Calculations on TaSbO4 [P-1] with r2SCAN meta-GGA yield a ρ_calc of 7.32 g/cm³ and an E_coh of 6.02 eV atom⁻¹. Experiment gives TaSbO4 (stibiotantalite, Pna21) a density of 7.53 g/cm³ (calculated from X-ray cell).
With r2SCAN+rVV10, we obtain for WO3 [P4mm] a ρ_calc of 6.96 g/cm³, an E_hull (compound itself excluded from the hull) of 29 meV per atom and an E_coh of 6.54 eV atom⁻¹. In the lab, WO3 (P21/c) shows a density of 7.16 g/cm³ and a cohesive energy of 2439.8 kJ/mol, or 6.3217 eV per atom (standard enthalpy of atomisation at 298 K).
With r2SCAN meta-GGA, we obtain for LiMn2C2 [I4/mmm] a ρ_calc of 4.00 g/cm³, an E_hull (compound itself excluded from the hull) of 256 meV per atom, an E_coh of 4.48 eV atom⁻¹ and a density of states at the Fermi energy of 0.36 per eV per atom.
With r2SCAN meta-GGA, we obtain for Rb2Sr(TeO3)2 [P-3] a ρ_calc of 4.21 g/cm³, an E_hull (compound itself excluded from the hull) of 42 meV per atom and an E_coh of 4.06 eV atom⁻¹.
With r2SCAN+rVV10, we obtain for HgAu2SiSe4 [I222] a ρ_calc of 7.80 g/cm³ and an E_coh of 3.22 eV atom⁻¹.
With r2SCAN+rVV10, we obtain for half-Heusler LuPtSb [F-43m] a ρ_calc of 12.08 g/cm³, an E_hull (compound itself excluded from the hull) of -207 meV per atom and an E_coh of 5.80 eV atom⁻¹.
With r2SCAN meta-GGA, we obtain for NaTl3F6 [Fm-3m] a ρ_calc of 7.38 g/cm³, an E_hull (compound itself excluded from the hull) of -14 meV per atom and an E_coh of 3.47 eV atom⁻¹.
With r2SCAN meta-GGA, we obtain for Th2Pt4B4C2H [Cm] (spin polarisation off) a ρ_calc of 13.39 g/cm³, an E_coh of 6.47 eV atom⁻¹ and a density of states at the Fermi energy of 0.39 per eV per atom.